VMo (space group Imma) was studied in r2SCAN, where its mean atoms-in-molecules (AIM) basin volume for V equals 11.2 Å^3 and its mean atoms-in-molecules (AIM) basin volume for Mo equals 17.5 Å^3. CdIn<sub>2</sub>SiO<sub>6</sub> (space group R3) (+4.5% [0001] uniaxial strain) was studied in r²SCAN+D3(BJ), where its calculated band gap equals 1.78 eV. Within r2SCAN, LaMg<sub>11</sub>Pd (space group C2/m) is found to have an electronic density of states at the Fermi level N(E<sub>F</sub>) of 0.46 per eV per atom. Within HSE06, CaMn4O8 (space group R-3m) is found to have a maximum absolute local magnetic moment on Mn (atomic-sphere integration) of 4.13 Bohr magnetons.